DFT results

BiWO4F [C2/m] / DFT-r2SCAN / EFG Vzz (Bi): -14.9 ×10²¹ V/m² / (Vxx − Vyy)/Vzz at the Bi site: 0.18 / absolute value of the nuclear quadrupole coupling constant of bismuth: 152 MHz / highest Bi NQR frequency: 25.2 MHz / EFG Vzz (W): -7.56 ×10²¹ V/m² / (Vxx − Vyy)/Vzz at the W site: 0.99
rhombohedral K3Tl3PtO8 [R-3m] / DFT-r2SCAN / EFG Vzz (K): -4.27 ×10²¹ V/m² / (Vxx − Vyy)/Vzz at the K site: 0.10 / absolute value of the nuclear quadrupole coupling constant of potassium: 6.22 MHz / highest K NQR frequency: 3.12 MHz / EFG Vzz (Tl): 24.7 ×10²¹ V/m² / (Vxx − Vyy)/Vzz at the Tl site: 0.11
orthorhombic Pd2TiSi [Cmcm] / DFT-r2SCAN / EFG Vzz (Pd): 3.89 ×10²¹ V/m² / (Vxx − Vyy)/Vzz at the Pd site: 0.74 / absolute value of the nuclear quadrupole coupling constant of palladium: 62.1 MHz / highest Pd NQR frequency: 17.2 MHz / EFG Vzz (Ti): 2.40 ×10²¹ V/m² / (Vxx − Vyy)/Vzz at the Ti site: 0.02
monoclinic Y3RuRh [P2_1/c] / DFT-r2SCAN / EFG Vzz (Ru): 7.36 ×10²¹ V/m² / (Vxx − Vyy)/Vzz at the Ru site: 0.78 / absolute value of the nuclear quadrupole coupling constant of ruthenium: 81.9 MHz / highest Ru NQR frequency: 22.5 MHz / EFG Vzz (Rh): 8.84 ×10²¹ V/m² / (Vxx − Vyy)/Vzz at the Rh site: 0.95
CsAgUS3 [Cmcm] / r2SCAN+rVV10 / EFG Vzz (Cs): 7.67 ×10²¹ V/m² / (Vxx − Vyy)/Vzz at the Cs site: 0.08 / absolute value of the nuclear quadrupole coupling constant of cesium: 0.636 MHz / highest Cs NQR frequency: 0.136 MHz / EFG Vzz (Ag): -3.94 ×10²¹ V/m² / (Vxx − Vyy)/Vzz at the Ag site: 0.60
tetragonal Sc3MgPt2 [P4/mmm] / DFT-r2SCAN / EFG Vzz (Mg): 1.19 ×10²¹ V/m² / (Vxx − Vyy)/Vzz at the Mg site: 0.00 / absolute value of the nuclear quadrupole coupling constant of magnesium: 5.70 MHz / highest Mg NQR frequency: 1.71 MHz
orthorhombic antimony phosphate (SbPO4) [Pnma] / r2SCAN+rVV10 / EFG Vzz (Sb): -30.8 ×10²¹ V/m² / (Vxx − Vyy)/Vzz at the Sb site: 0.06 / absolute value of the nuclear quadrupole coupling constant of antimony: 404 MHz / highest Sb NQR frequency: 121 MHz / EFG Vzz (P): -1.51 ×10²¹ V/m² / (Vxx − Vyy)/Vzz at the P site: 0.78
tetragonal MgPt2Al9 [I4_1/amd] / DFT-r2SCAN / EFG Vzz (Mg): -0.57 ×10²¹ V/m² / (Vxx − Vyy)/Vzz at the Mg site: 0.00 / absolute value of the nuclear quadrupole coupling constant of magnesium: 2.75 MHz / highest Mg NQR frequency: 0.826 MHz
monoclinic Ba2ZnPN [P2_1/m] / r2SCAN+rVV10 / EFG Vzz (N): 2.45 ×10²¹ V/m² / (Vxx − Vyy)/Vzz at the N site: 0.99 / absolute value of the nuclear quadrupole coupling constant of nitrogen: 1.21 MHz / highest N NQR frequency: 1.21 MHz
Cu2MgO4 [Fd-3m] / DFT-r2SCAN / EFG Vzz (Cu): -0.97 ×10²¹ V/m² / (Vxx − Vyy)/Vzz at the Cu site: 0.00 / absolute value of the nuclear quadrupole coupling constant of copper: 5.18 MHz / highest Cu NQR frequency: 2.59 MHz / EFG Vzz (Mg): 0.00 ×10²¹ V/m² / EFG Vzz (O): -1.66 ×10²¹ V/m²
orthorhombic RbPtSi [Cmce] / DFT-r2SCAN / EFG Vzz (Rb): -5.58 ×10²¹ V/m² / (Vxx − Vyy)/Vzz at the Rb site: 0.13 / absolute value of the nuclear quadrupole coupling constant of rubidium: 18.0 MHz / highest Rb NQR frequency: 9.03 MHz / EFG Vzz (Si): -6.90 ×10²¹ V/m² / (Vxx − Vyy)/Vzz at the Si site: 0.97
monoclinic Rb3NpV2Se6 [C2/m] / r2SCAN+rVV10 / EFG Vzz (V): 2.40 ×10²¹ V/m² / (Vxx − Vyy)/Vzz at the V site: 0.13 / absolute value of the nuclear quadrupole coupling constant of vanadium: 3.02 MHz / highest V NQR frequency: 0.646 MHz
orthorhombic CrCoB3 [Cmcm] / DFT-r2SCAN / EFG Vzz (Cr): -0.72 ×10²¹ V/m² / (Vxx − Vyy)/Vzz at the Cr site: 0.12 / absolute value of the nuclear quadrupole coupling constant of chromium: 2.62 MHz / highest Cr NQR frequency: 1.31 MHz / EFG Vzz (Co): 1.29 ×10²¹ V/m² / (Vxx − Vyy)/Vzz at the Co site: 0.64
monoclinic HI3O8 [P2_1/c] / r2SCAN+rVV10 / EFG Vzz (H): 2.85 ×10²¹ V/m² / (Vxx − Vyy)/Vzz at the H site: 0.12 / absolute value of the nuclear quadrupole coupling constant of hydrogen: 0.197 MHz / highest H NQR frequency: 0.154 MHz
tetragonal Ca2NiIr3Ga4 [P-4m2] / DFT-r2SCAN / EFG Vzz (Ca): 1.26 ×10²¹ V/m² / (Vxx − Vyy)/Vzz at the Ca site: 0.54 / absolute value of the nuclear quadrupole coupling constant of calcium: 1.24 MHz / highest Ca NQR frequency: 0.258 MHz / EFG Vzz (Ni): 1.10 ×10²¹ V/m² / (Vxx − Vyy)/Vzz at the Ni site: 0.00
cubic ordered Mg0.5Cd0.5Cr2Se4 [F-43m] / DFT-r2SCAN / EFG Vzz (Mg): 0.00 ×10²¹ V/m² / EFG Vzz (Cd): 0.00 ×10²¹ V/m² / EFG Vzz (Cr): -1.03 ×10²¹ V/m² / (Vxx − Vyy)/Vzz at the Cr site: 0.00 / absolute value of the nuclear quadrupole coupling constant of chromium: 3.73 MHz / highest Cr NQR frequency: 1.86 MHz